Calculated properties

| Formula | Symmetry | Theory | Result |
|---|---|---|---|
| Lu₃Fe₃Ga₈ | Immm, No. 71 | PBE | cell volume (28 atoms) 473.5 Å³ |
| fluorite-type lead(IV) oxide | - | r2SCAN | unit cell volume 151.4 Å³; number of formula units Z 4 |
| AgSc₃As₂Se₂ | P4̄m2, No. 115 | PBEsol | volume of the conventional unit cell (8 atoms) 216.0 Å³ |
| KSnF₅ | P6₃/mmc, No. 194 | PBE | cell volume 501.9 Å³; number of atoms in the cell 14 |